First-principles data

Formula; Space group; Theory; Result
rhombohedral Y2InAlS6; R3, #146; r2SCAN meta-GGA; "frequency of the lowest Γ-point optical mode (negative values denote imaginary frequencies) 80.00 1/cm; mean high-frequency relative permittivity 6.568; n∞ (orientational average) 2.563; refractive index difference ne − no -0.005"
tetragonal Na5Er4Si4O16F; I-4, #82; r2SCAN meta-GGA; compression modulus 123 GPa